Computed values

1. Li2PtCa in P4/mmm, on the lattice of CaPtAu2: optPBE-vdW (remark: without LO-TO splitting) highest phonon wavenumber at q = 0 (without LO–TO splitting) 402 1/cm